1. Ba3ScMn2O9 (space group P-3m1): DFT (PBEsol) (remark: not the ground state) net magnetization 0.3 μ_B/atom
2. ScAsO3 (space group Pnma): r2SCAN meta-GGA atomic volume 12 Å³ per atom
3. SrCa(CO3)2 (space group Pmc2_1): r2SCAN meta-GGA largest component of the Pockels tensor 1.47 pm/V, maximum electro-optic figure of merit n³r 6.78 pm/V, maximum n³r/ε with ε along the applied field 1.07 pm/V
4. Cs2ReO2S2 (space group C2/c): r2SCAN+rVV10 atomic volume 27 Å³ per atom
5. Zr2Ta2Se7S (space group P-3m1), intermediate defect pair: HSE06+D3(BJ) (remark: doubtful: it includes the strain energy of another functional's geometry) pair interaction energy (negative = attractive) 0.013 eV
6. RuPd3 (space group Pm-3m), lattice fixed to that of FePd3: DFT (PBEsol) DOS within ~0.2 eV of EF 1.500 states/eV per atom
7. ZnSiO3 ilmenite, (10-10) biaxial strain, ε∥ = +2%, ε⊥ = 0: HSE06 hybrid DFT calculated energy band gap 5.4 eV
8. Si2CN4(100) [Aea2] deposited on GeTe(110) [Fm-3m]: r2SCAN+rVV10 with HSE06 band edges valence band offset ΔEv (positive if lower in the substrate) -2.47 eV, conduction band offset ΔEc (positive if lower in the substrate) 3.02 eV
9. Au8Al (space group I4/mmm): SevenNet-l3i5 (machine-learned potential) (remark: without LO-TO splitting) highest Γ-point phonon frequency 156 cm⁻¹
10. NaCaSiO3(OH) (space group P2_1): r2SCAN meta-GGA maximum squared thickness-shear coupling factor 0.2 %, maximum effective transverse piezoelectric coefficient e31,f 0.14 C/m², energy harvesting figure of merit in the optimum orientation 0.34 GPa
11. SmN (space group Fm-3m): r2SCAN meta-GGA modulus of rigidity (G) 114 GPa, Young's modulus (Y) 275 GPa, Poisson's ratio 0.21, mass per unit volume 8.46 g/cm^3, bulk modulus of elasticity 158 GPa, universal anisotropy 0.01 [measured: density 8.494 g/cm³ (X-ray)]
12. Y2MgRu5B2 (space group P4/mbm): r2SCAN meta-GGA mean atoms-in-molecules (AIM) basin volume for Y 13.1 Å³, mean atoms-in-molecules (AIM) basin volume for Mg 5.4 Å³, mean atoms-in-molecules (AIM) basin volume for Ru 19.4 Å³, mean atoms-in-molecules (AIM) basin volume for B 8.2 Å³
13. K3Ga2(PO4)3 (space group Pna2_1): r2SCAN meta-GGA E_hull 0.0 meV/atom, E_coh 5.02 eV per atom, mass per unit volume 2.88 g/cm^3
14. Y6RhSb2 (space group P-62m), (11-20) face, outermost layer 2 Y, subsurface RhSb2: r2SCAN+rVV10 electron work function 3.0 eV
15. Rh3AgZn4 (space group P4/mmm): r2SCAN meta-GGA CIE 1976 lightness 80, color coordinate a* 0.00, CIELAB b* 5, C* value in CIELAB color space 5
16. Hf4MnFe3 (space group P4/mmm): MACE-MPA-0 (machine-learned potential) formation enthalpy -0.3 eV per atom
17. RbBe2AlF8 (space group R-3m): r2SCAN meta-GGA mean atoms-in-molecules (AIM) basin volume for Rb 29.6 Å³, mean atoms-in-molecules (AIM) basin volume for Be 1.3 Å³, mean atoms-in-molecules (AIM) basin volume for Al 3.0 Å³, mean atoms-in-molecules (AIM) basin volume for F 16.1 Å³
18. Bi3SbTe6 (space group R-3m), substitutional N impurity at the Te site (N_Te), 6c position, (x, y, z) = (0, 0, 0.21), growth chemical potentials minimizing the defect's E_form: r2SCAN+rVV10 with HSE06 band edges formation energy for EF in the middle of the band gap 3.22 eV
19. VNiGe (space group P2_1/m), (0 0 1) face, 13.4 Å slab: HSE06 hybrid DFT electron work function 4.5 eV
20. La3GaO6 (space group Cmc21), electrons: r2SCAN + spin-orbit coupling maximum S²σ/τ at 300 K 3.0 ×10¹⁰ W/(m K² s), maximum S²σ/τ at 600 K 6.9 ×10¹⁰ W/(m K² s), maximum S²σ/τ at 900 K 9.6 ×10¹⁰ W/(m K² s)
21. CGe3 (space group P-4m2): GFN1-xTB (tight binding) wavenumber of the lowest-lying optical phonon at the Brillouin zone centre (negative if imaginary) 78.90 cm⁻¹
22. SrLa2Hg3 (space group P4/mmm), shear strain of +4.5% between the [100] and [001] directions: r2SCAN meta-GGA wavenumber of the lowest-lying optical phonon at the Brillouin zone centre (negative if imaginary) 36.85 cm⁻¹
23. RbMnSn2Cl8 (space group P-1): r2SCAN+U+rVV10 electron effective mass m* 1.80 mₑ
24. NiPt2Ag (space group R3m): r2SCAN meta-GGA hyperbolic bandwidth 0.00 eV, avg. Im ε_inter for λ from 800 to 2500 nm 33